tetragonal Ta₃Ru₂ (P4/mmm) by DFT-r2SCAN -> plasma frequency 4.12 eV, rms Fermi velocity 3.65 ×10⁵ m/s, resistivity times mean free path 11.9 ×10⁻¹⁶ Ω m², lowest plasma frequency 2.70 eV, highest plasma frequency 4.68 eV, resistivity times mean free path along best axis 9.26 ×10⁻¹⁶ Ω m²
monoclinic Rb₂CmO₃ (C2/m) by DFT-r2SCAN -> plasma frequency 0.84 eV, rms Fermi velocity 1.01 ×10⁵ m/s, resistivity times mean free path 82.4 ×10⁻¹⁶ Ω m², lowest plasma frequency 0.67 eV, highest plasma frequency 0.91 eV, resistivity times mean free path along best axis 71.9 ×10⁻¹⁶ Ω m²
VFe3As4 (Pm) by DFT-r2SCAN -> plasma frequency 0.98 eV, rms Fermi velocity 2.13 ×10⁵ m/s, resistivity times mean free path 125 ×10⁻¹⁶ Ω m², lowest plasma frequency 0.94 eV, highest plasma frequency 1.00 eV, resistivity times mean free path along best axis 111 ×10⁻¹⁶ Ω m²
tetragonal La₂Rh₃AgAs₄ (P4̄m2) by DFT-r2SCAN -> plasma frequency 3.55 eV, rms Fermi velocity 4.39 ×10⁵ m/s, resistivity times mean free path 18.3 ×10⁻¹⁶ Ω m², lowest plasma frequency 2.34 eV, highest plasma frequency 4.02 eV, resistivity times mean free path along best axis 14.4 ×10⁻¹⁶ Ω m²
cubic BaRhSn (P2₁3) by DFT-r2SCAN -> plasma frequency 2.98 eV, rms Fermi velocity 3.50 ×10⁵ m/s, resistivity times mean free path 21.2 ×10⁻¹⁶ Ω m²
Ti2Ni2Pd2InAl (P-4m2) by DFT-r2SCAN -> plasma frequency 3.68 eV, rms Fermi velocity 3.07 ×10⁵ m/s, resistivity times mean free path 11.8 ×10⁻¹⁶ Ω m², lowest plasma frequency 3.62 eV, highest plasma frequency 3.79 eV, resistivity times mean free path along best axis 11.8 ×10⁻¹⁶ Ω m²
Hf6CrRu5 (Immm) by DFT-r2SCAN -> plasma frequency 3.37 eV, rms Fermi velocity 4.50 ×10⁵ m/s, resistivity times mean free path 23.3 ×10⁻¹⁶ Ω m², lowest plasma frequency 3.23 eV, highest plasma frequency 3.49 eV, resistivity times mean free path along best axis 21.4 ×10⁻¹⁶ Ω m²
tetragonal Ba₂IrAgN (P4/mmm) by r²SCAN+rVV10 -> plasma frequency 4.27 eV, rms Fermi velocity 6.87 ×10⁵ m/s, resistivity times mean free path 19.2 ×10⁻¹⁶ Ω m², lowest plasma frequency 3.31 eV, highest plasma frequency 5.72 eV, resistivity times mean free path along best axis 12.1 ×10⁻¹⁶ Ω m²
cubic SrAg₃O₄ (Pm3̄n) by DFT-r2SCAN -> plasma frequency 2.93 eV, rms Fermi velocity 3.58 ×10⁵ m/s, resistivity times mean free path 21.0 ×10⁻¹⁶ Ω m²
orthorhombic Ir₂In₂Ga (Ibam) by DFT-r2SCAN -> plasma frequency 3.77 eV, rms Fermi velocity 5.09 ×10⁵ m/s, resistivity times mean free path 19.0 ×10⁻¹⁶ Ω m², lowest plasma frequency 2.85 eV, highest plasma frequency 5.09 eV, resistivity times mean free path along best axis 10.3 ×10⁻¹⁶ Ω m²
tetragonal La₂Ni₃RhSi₄ (P4̄m2) by DFT-r2SCAN -> plasma frequency 3.32 eV, rms Fermi velocity 3.76 ×10⁵ m/s, resistivity times mean free path 18.0 ×10⁻¹⁶ Ω m², lowest plasma frequency 2.17 eV, highest plasma frequency 3.76 eV, resistivity times mean free path along best axis 14.2 ×10⁻¹⁶ Ω m²
tetragonal Sr₂Pt₄BiAs₃ (P4̄m2) by DFT-r2SCAN -> plasma frequency 3.83 eV, rms Fermi velocity 5.13 ×10⁵ m/s, resistivity times mean free path 19.1 ×10⁻¹⁶ Ω m², lowest plasma frequency 2.81 eV, highest plasma frequency 4.25 eV, resistivity times mean free path along best axis 15.2 ×10⁻¹⁶ Ω m²